Computed values

Calculations on Sr$_3$Au$_4$Sn$_2$ (space group C2/m, no. 12) with r2SCAN yield a lightness in the CIE L*a*b* color space of 77, a redness (a*) of -1, a CIELAB b* of 0.00 and a CIELAB chroma C* of 1.
Calculations on the Au (111)/La$_2$Si$_2$O$_7$ (001) interface with r2SCAN+rVV10 yield a shortest distance across the interface of 2.28 Å and a potential step due to the interface dipole of 0.184 eV.
With r2SCAN, we obtain for BaSrSi (space group Pnma) (at 300 K) a phonon frequency below which 50% of the heat is carried for a grain size of 100 nm of 41 1/cm and a phonon frequency below which 90% of the heat is carried for a grain size of 100 nm of 121 1/cm.
Calculations on BaLu2O4 (space group Cmcm) with PBEsol yield a minimum optical phonon frequency ω$_{min}$ at the Γ point (imaginary modes negative) of 45.91 1/cm.
With band alignment in G0W0 (on r2SCAN's bands), we obtain for a (001)-oriented BaSiN$_2$ surface (space group Cmce, no. 64) a surface IP (G0W0) of 4.58 eV and an E$_{vac}$ − E$_{CBM}$ (G_0W_0) of -0.04 eV.
Calculations on CsYBeTe$_3$ (space group Cmcm, no. 63) with r2SCAN+rVV10 yield a beryllium electric field gradient (V$_{zz}$) of -0.26 ×10²¹ V/m², a (V$_{xx}$ − V$_{yy}$)/V$_{zz}$ at the Be site of 0.71, a magnitude of C$_Q$(Be) of 0.332 MHz and a highest Be NQR frequency of 0.179 MHz.
With r2SCAN, we obtain for ZnGa2Al4 (space group R-3m) an electronic DOS at the Fermi energy of 0.35 per eV per atom.
Calculations on Na3MnSc2S6 (space group C2/m) with HSE06 yield a computed electronic band gap of 0.67 eV.
Calculations on Al incorporated on the Ti sublattice ($\mathrm{Al_{Ti}}$) in anatase TiO$_2$ with HSE06 (remark: the host may rearrange around Al_Ti(+1); shallow levels aren't counted) yield a maximum stable defect charge q of 1 e.
With r2SCAN, we obtain for NbPd4Pt4 (space group I4/mmm) a magnitude of C$_Q$(Pd) of 68.7 MHz and a highest Pd NQR frequency of 20.1 MHz.
Calculations on hole-type charge carriers in InGa$_3$Sb$_4$ (space group P$\bar{4}$3m, no. 215) with r2SCAN+SOC (remark: The undoped crystal's own electrons and holes change the coefficient by 10 μV/K or more up to 10¹⁹ per cm³ at 300 K, up to 10¹⁹ at 600 K and up to 10¹⁹ at 900 K, and the second set's often at heavier doping and lower temperature too. Those values, of which some even have their sign reversed, hang on the gap, and on giving electrons and holes the same relaxation time. r2SCAN can close a real gap) yield a Seebeck coefficient (1e+18 cm⁻³ doping, 900 K) of -91 μV K⁻¹, a Seebeck coefficient (1e+19 cm⁻³ doping, 900 K) of 55 μV K⁻¹ and a Seebeck coefficient (1e+20 cm⁻³ doping, 900 K) of 172 μV K⁻¹.
With r2SCAN with HSE06 band edges, we obtain for N incorporated on the Se sublattice ($\mathrm{N_{Se}}$) in defect chalcopyrite ZnGa$_2$Se$_4$ (remark: further charges may be stable) an acceptor ionization energy (0/-1) of 0.85 eV and an E$_{CBM}$ - E(0/-1) of 1.66 eV.
With PET-MAD-S 1.6+D3(BJ) (machine-learned potential), we obtain for Cs$_2$RbKCl$_2$F$_2$ (space group P2/m, no. 10) (remark: doubtful: the cell is unstable against strain in DFT) a K$_0$ of 19 GPa.
With r2SCAN+SOC, we obtain for a (101)-oriented Nb$_4$WSi$_3$ surface (space group I4/mcm, no. 140) (11.2 Å thick film) (remark: doubtful: it includes the strain energy of another functional's geometry) a surface energy σ of 2.39 J m⁻².
With r2SCAN, we obtain for Y$_3$O$_3$Se (space group R$\bar{3}$, no. 148) a m$_e$* (∥ ab) of 0.54 mₑ and an electron effective mass along [001] of 0.97 mₑ.
With r2SCAN, we obtain for Mo$_6$GeSi (space group Pm$\bar{3}$, no. 200) a Mo 4d partial density of states at the Fermi level per eV per Mo atom of 0.53, a Ge 4s partial density of states at the Fermi level per eV per Ge atom of 0.009, a Ge 4p partial density of states at the Fermi level per eV per Ge atom of 0.11 and a Si 3p partial density of states at the Fermi level per eV per Si atom of 0.10.